Calculated properties

Crystal; Space group; System; Method; Remark; Result
BaAuAs2; Cmcm, orthorhombic; -; r²SCAN+rVV10; -; "per-atom electron population of the occupied As(4p) states 4.0; centre of gravity of the occupied As 4p states with respect to the Fermi energy -3.13 eV"
MgTiTeO6; P312; -; mBEEF; -; enthalpy of formation -2.34 eV atom⁻¹
bixbyite In2O3; -; substitutional C impurity at the O site next to a substitutional Zr impurity at the In site (C(O)–Zr(In)); PBE0; "the host may rearrange around C_O–Zr_In(+5); C_O–Zr_In(+5) may not be converged"; metastable ε(+5/+4) − E_v 2.36 eV
Li3In(BO3)2; P21/c, monoclinic; -; r2SCAN meta-GGA; -; incompressibility 90 GPa